DFT results

Crystal  Space group  Theory  Result
MgZr$_5$Ir$_6$  Immm  r2SCAN  energy above the hull (EAH) 72 meV atom⁻¹; E$_{coh}$ per atom 6.93 eV/atom; N(E$_F$) 0.62 per eV per atom; bare Sommerfeld coefficient 17.5 mJ/(mol K²); crystal density 13.1 g cm⁻³; spin-orbit-corrected formation energy per atom -0.841 eV/atom
LaRhIrAl5  Imm2  r2SCAN  energy above the hull (EAH) 59 meV atom⁻¹; E$_{coh}$ per atom 5.15 eV/atom; N(E$_F$) 0.42 per eV per atom; bare Sommerfeld coefficient 7.92 mJ/(mol K²); crystal density 6.42 g cm⁻³; spin-orbit-corrected formation energy per atom -0.844 eV/atom
Pd2AgAs  Cmcm  r2SCAN  energy above the hull (EAH) 35 meV atom⁻¹; E$_{coh}$ per atom 3.73 eV/atom; N(E$_F$) 0.33 per eV per atom; bare Sommerfeld coefficient 3.12 mJ/(mol K²); crystal density 10.07 g cm⁻³
Mg$_2$Ag$_3$Au$_3$  Immm  r2SCAN  energy above the hull (EAH) 65 meV atom⁻¹; E$_{coh}$ per atom 3.06 eV/atom; N(E$_F$) 0.27 per eV per atom; bare Sommerfeld coefficient 5.20 mJ/(mol K²); crystal density 11.41 g cm⁻³; spin-orbit-corrected formation energy per atom -0.271 eV/atom